DFT results

When triclinic C20H13ClS (P-1) is calculated with r²SCAN+rVV10, the magnitude of CQ(Cl) is 68.7 MHz and the frequency of the uppermost Cl NQR line is 34.4 MHz. When InAs/In0.25Al0.75As on InP(001) is calculated with HSE06+SOC, the conduction band offset Ec(second layer) − Ec(first layer) is 0.980 eV, the valence band offset Ev(first layer) − Ev(second layer) is 0.455 eV, the computed bandgap of the first layer is 0.319 eV and the computed bandgap of the second layer is 1.75 eV. When Cs2LiAgF6 (P-3m1) is calculated with DFT-r2SCAN, the average Bader volume of Cs is 34.4 Å³, the average Bader volume of Li is 2.9 Å³, the average Bader volume of Ag is 12.4 Å³ and the average Bader volume of F is 15.7 Å³. When the Be_B defect in monoclinic Tm4O4(BO3)Cl (P2_1/c) is calculated with r²SCAN with HSE06 band edges, the photoluminescence linewidth at 300 K for recombination of a conduction-band electron with the defect in charge state 0 is 0.73 eV.